Simulation summary

Formula; Symmetry; System; Theory; Result
Zn2AuNb; No. 123; -; DFT-r2SCAN; "energy above hull 58 meV/atom; cohesive energy 3.37 eV/atom; states at Fermi level 0.33 per eV per atom; unenhanced Sommerfeld coefficient 3.16 mJ/(mol K²); density 11.07 g/cm³; formation energy with spin-orbit coupling -0.173 eV/atom"
Cr4AlCoS8; No. 216; -; DFT-r2SCAN; "isochoric heat capacity (50 K) 39 J/(mol K); isochoric heat capacity (100 K) 137 J/(mol K); isochoric heat capacity (200 K) 259 J/(mol K); isochoric heat capacity (298 K) 304 J/(mol K); isochoric heat capacity (600 K) 337 J/(mol K); isochoric heat capacity (1000 K) 344 J/(mol K)"
CoMoB; No. 62; -; DFT-r2SCAN; "vibrational entropy (50 K) 1.2 J/(mol K); vibrational entropy (100 K) 10.2 J/(mol K); vibrational entropy (200 K) 34.5 J/(mol K); vibrational entropy (298 K) 56.1 J/(mol K); vibrational entropy (600 K) 102.0 J/(mol K); vibrational entropy (1000 K) 138.9 J/(mol K)"
AgCo3TaTi; No. 160; on the lattice of TiTaCo3Cu; PBEsol+DMFT; electronic heat capacity coefficient γ 20.160 mJ/(mol K²)
Co6TiTa; No. 129; 2 + 2 superlattice; PBEsol+DMFT; electronic heat capacity coefficient γ 44.984 mJ/(mol K²)
Ag3Cu3P2S8; P1; -; DFT-r2SCAN; "vibrational entropy (50 K) 86 J/(mol K); vibrational entropy (100 K) 202 J/(mol K); vibrational entropy (200 K) 389 J/(mol K); vibrational entropy (298 K) 525 J/(mol K); vibrational entropy (600 K) 786 J/(mol K); vibrational entropy (1000 K) 986 J/(mol K)"
Al4TiY; No. 216; -; PBEsol+DMFT; electronic heat capacity coefficient γ 6.558 mJ/(mol K²)
AgRuScY; No. 99; -; DFT-r2SCAN; "energy above hull 17 meV/atom; cohesive energy 4.78 eV/atom; states at Fermi level 0.53 per eV per atom; unenhanced Sommerfeld coefficient 4.96 mJ/(mol K²); density 7.15 g/cm³"
AuTi2B2; No. 65; -; PBEsol+DMFT; electronic heat capacity coefficient γ 4.620 mJ/(mol K²)
Ti4Co3Rh; R-3m; -; DFT-r2SCAN; "energy above hull 3 meV/atom; cohesive energy 5.30 eV/atom; states at Fermi level 0.69 per eV per atom; unenhanced Sommerfeld coefficient 12.96 mJ/(mol K²); density 7.11 g/cm³"
AgTiLaN; No. 63; -; PBEsol+DMFT; electronic heat capacity coefficient γ 7.224 mJ/(mol K²)
crystalline Co2Al9; -; -; DFT-r2SCAN; "volume change on forming from the elements -1.75 %; heat of formation -306.7 kJ/mol; energy above competing phases -25.1 kJ/mol; Young's modulus 203.500 GPa; bulk modulus 115.8 GPa; shear modulus 84.3 GPa"